First-principles data

r²SCAN run on orthorhombic La2YRu (Cmcm) finished: volume = 29.6 Å³ per atom
r²SCAN run on γ-Na2BeF4, evaluated at temperature T = 300 K finished: lattice thermal conductivity = 2.6 W/(m K), isotopically pure lattice thermal conductivity = 2.6 W/(m K), lattice thermal conductivity in 100 nm grains = 2.3 W/(m K), lattice thermal diffusivity = 0.97 mm²/s, isochoric heat capacity = 2.68 MJ/(m³ K), heat capacity weighted anharmonic linewidth percent of frequency = 4.2